Simulation summary

[r2SCAN] hexagonal Hf4C2BiSb [P-6m2]: density of states at the Fermi level with spin-orbit coupling = 0.40 per eV per atom
[PBEsol] tetragonal PdPt3 [I4/mmm]: basal-plane ρλ = 4.231 10⁻¹⁶ Ω m², out-of-plane (c-axis) ρλ product = 4.826 10⁻¹⁶ Ω m²
[PBEsol] SrNiAs2 [C2/c], Ge substituting for As (4-fold site), 1 in 16: density of states within about 0.4 eV of the Fermi energy = 0.406 states/eV per atom
[r2SCAN+rVV10] SrLaAgTe3 [Cmcm]: energy above the convex hull = 15 meV per atom, cohesive energy = 4.30 eV/atom, density ρ = 6.08 g/cm³, formation energy with SOC = -1.479 eV/atom
[r2SCAN] α-Ca(BH4)2 [Fddd]: density ρ = 1.11 g/cm³ [measured: Ca(BH4)2 (phase not stated): density 1.069 g/cm³]
[r2SCAN+U] monoclinic AgCoF5 [C2/c], (010)-oriented surface, outermost layer a half layer of Ag2Co2, subsurface 2 F, from the bulk band edges: E_vac − E_CBM = 7.1 eV
[r2SCAN shifted to the HSE06 gap] Ag2ClF [Cmce]: calculated absorption threshold measured from the band-gap energy = 0.66 eV, E_onset (direct absorption, α = 10/μm) = 4.27 eV, absorption coefficient at 589 nm from direct transitions = 0.00 per μm, maximum theoretical PV efficiency for a 0.5-micrometer-thick absorber (direct absorption only) = 7.8 %
[r2SCAN+D3(BJ)] In3GaTeSe3 [Pm], sheet, 1 layer: energy of cleavage = 0.2 J m⁻²
[r2SCAN+SOC] rhombohedral Ba2SrWO6 [R-3], free carriers (electrons): peak thermoelectric power factor per relaxation time at room temperature = 14 ×10¹⁰ W/(m K² s), peak thermoelectric power factor per relaxation time at 600 K = 34 ×10¹⁰ W/(m K² s), peak thermoelectric power factor per relaxation time at 900 K = 47 ×10¹⁰ W/(m K² s)
[HSE06] TiCuAl2 [I-4m2]: density of states within about 0.2 eV of the Fermi energy = 0.605 states/eV per atom, mean magnitude of the group velocity on the Fermi surface = 4.836 10⁵ m/s, Hill-averaged shear modulus GH = 57.10 GPa, E_Hill = 146.9 GPa, ν_VRH = 0.286, isotropic aggregate VP = 6.430 km s⁻¹
[r2SCAN] trigonal FeCo2Be2Si [P-3m1] (remark: the magnetic order is undecided): max. atomic moment = 1.50 μB, Js = 0.25 T, abs((N_↑ − N_↓)/(N_↑ + N_↓)) at EF = 39 %
[LDA] hexagonal CrB [P6_3/mmc]: enthalpy of formation = 0.1 eV/atom [measured: CrB (orthorhombic, Cmcm): formation enthalpy -75.4 kJ/mol]
[r2SCAN] orthorhombic Sc3OsC3 [Cmcm]: Drude plasma energy ħΩ_p = 2.69 eV, rms Fermi velocity ⟨v_F²⟩^(1/2) = 2.66 ×10⁵ m/s, bulk resistivity × electron mean free path = 19.2 ×10⁻¹⁶ Ω m², lowest free-carrier plasma energy = 2.01 eV, maximum plasma energy ħω_p = 3.37 eV, ρλ product along the best axis = 12.3 ×10⁻¹⁶ Ω m²
[r2SCAN] V3Co2Pt3 [Pmmm]: mean Bader charge on vanadium atoms = 1.07 e, mean Bader charge on cobalt atoms = -0.02 e, mean Bader charge on platinum atoms = -1.06 e
[r2SCAN+rVV10 shifted to the HSE06 gap] trigonal KZnPuCl6 [P-31c]: real part of the refractive index at 589 nm with the electric field perpendicular to c = 1.69, nc(589 nm) = 1.65
[r2SCAN+rVV10] RbNa2Ag3As2 [R-3m]: calculated direct gap Eg^dir = 0.76 eV
[HSE06] NaCl-type PuBi (remark: not the ground state): calculated electronic band gap = 0.0 eV
[r2SCAN] monoclinic Sc5TaC4 [C2/m]: unscreened plasma energy of the conduction electrons = 1.87 eV, smallest principal Drude plasma energy ħω_p = 1.35 eV, lowest plasmon energy ħω_pl = 15.70 eV, negative of the ratio of the real to the imaginary part of the permittivity at 633 nm = 0.08, percentage of solar radiation absorbed by an opaque slab = 53 %, visible light transmittance of a 10 nm film = 38 %
[r2SCAN+rVV10] monoclinic Cs5RbH6 [C2/m]: electron DOS effective mass = 0.93 m_0, effective density of states at the conduction band edge at room temperature = 2.2e+19 cm^-3, energy separation to the next conduction band = 0.73 eV, effective hole mass = 0.82 m_0, hole DOS effective mass = 1.9 m_0, Nv at room temperature = 6.6e+19 cm^-3
[r2SCAN] monoclinic Mg2Cu2Ga3 [C2/m]: elastic constant C46 = 7.1 GPa
[PET-OMat-S (machine-learned potential)] cubic TaW2Pt [Fm-3m]: enthalpy of formation = 0.2 eV/atom
[r2SCAN+U] monoclinic RbTl2PuCl6 [P2_1/c]: number of electrons in occupied 4p states per Rb atom = 6.0, VBM-referenced center of mass of the occupied Rb 4p partial DOS = -10.15 eV, number of electrons in occupied 6s states per Tl atom = 1.9, VBM-referenced center of mass of the occupied Tl 6s partial DOS = -3.95 eV, number of electrons in occupied 6p states per Tl atom = 0.7, number of electrons in occupied 6d states per Pu atom = 1.8
[r2SCAN] tetragonal Ni2AuAl3 [P4/mmm]: modulus of rigidity = 58.2 GPa, modulus of elasticity = 156 GPa, Poisson's coefficient ν = 0.34, density ρ = 8.31 g/cm³, inverse volume compressibility = 163 GPa, A^U = 1.8
[r2SCAN with hybrid band edges] a-Al0.7P0.3O1.8/GaN gate stack (remark: a learned potential made the glass): hole barrier height = 2.124 eV
[r2SCAN] trigonal SrAl2C2 [P-3m1], biaxial ε∥ = +0.5%, (0001) plane: min. optical phonon freq. at Γ (imag. as negative) = 145.0 cm⁻¹, lattice thermal conductivity at room temperature, averaged over x, y and z = 20.24 W m-1 K-1, lattice contribution to the thermal conductivity normal to the c axis at room temperature = 23.35 W m-1 K-1, c-axis lattice thermal conductivity at room temperature = 14.03 W m-1 K-1, lattice thermal conductivity (κxx + κyy + κzz)/3 at room temperature with one isotope per element = 20.43 W m-1 K-1
[r2SCAN] triclinic SrBi6V4O20 [P-1]: modulus of rigidity = 30.5 GPa, modulus of elasticity = 76.1 GPa, Poisson's coefficient ν = 0.25, density ρ = 6.70 g/cm³, inverse volume compressibility = 48.0 GPa, A^U = 1.5
[r2SCAN+rVV10] trigonal SrInSnH [P3m1], (11-20)-oriented surface: γ_surf = 0.8 J m⁻²
[r2SCAN+SOC] tetragonal BaTe3 [P-42_1m], free carriers (electrons) (remark: The undoped crystal's own electrons and holes change the coefficient by 10 μV/K or more up to 10¹⁸ per cm³ at 900 K, and the second set's often at heavier doping and lower temperature too. Those values hang on the gap, and on giving electrons and holes the same relaxation time. r2SCAN usually makes a gap too narrow. HSE06 gives these bands a gap of 1.38 eV): (PF/τ)_max (300 K, abs(S) ≥ 100 μV/K) = 4.8 ×10¹⁰ W/(m K² s)
[r2SCAN] tetragonal Sr5Ga3 [I4/mcm]: Js = 0.022 T, spin polarisation at the Fermi level = 46 %
[r2SCAN] Hf3GeN2 [P63/mmc], (10-10) surface: electron work function = 3.0 eV
[PBEsol] orthorhombic Ca3SiS [Imma]: V/N = 28 Å^3/atom
[r2SCAN] MgH4C4O6 [I222]: enthalpy of formation = -1.1 eV/atom